First-principles data

ordered Cd₀.₄Zn₀.₆S₀.₄Se₀.₆ (Imm2, #44) by GGA-PBEsol -> Voigt–Reuss–Hill shear modulus 22.98 GPa, aggregate Young's modulus Y (VRH) 61.55 GPa, ν_VRH 0.339, aggregate compressional wave velocity VP 4.272 km s⁻¹, polycrystalline transverse sound velocity 2.107 km s⁻¹
(0 0 1) KNaO₂Zn surface (C2/c, #15), 6.7 Å thick by r²SCAN+rVV10 -> surface electron affinity χ 1.89 eV
Ca₃H₂Sn (Cmcm, #63), CB electrons by r²SCAN with spin–orbit coupling (remark: The undoped crystal's own electrons and holes change the coefficient by 10 μV/K or more up to 10¹⁸ per cm³ at 600 K and up to 10¹⁹ at 900 K, and the second set's often at heavier doping and lower temperature too. Those values hang on the gap, and on giving electrons and holes the same relaxation time. r2SCAN usually makes a gap too narrow. HSE06 gives these bands a gap of 0.51 eV) -> thermoelectric power at 300 K and a carrier density of 1e+18 cm⁻³ -372 μV/K, thermoelectric power at 300 K and a carrier density of 1e+19 cm⁻³ -184 μV/K, thermoelectric power at 300 K and a carrier density of 1e+20 cm⁻³ -55 μV/K
VSe2F5 (P-1) by HSE06 hybrid DFT -> computed VBM–CBM gap 0.86 eV